First-principles data

compound	space group	theory	remark	total spin moment [μB/formula unit]
Fe3SSe2	#164	GGA-PBE	another spin order may be lower	5.67
Fe2Co13	#2	r²SCAN+rVV10	-	29.18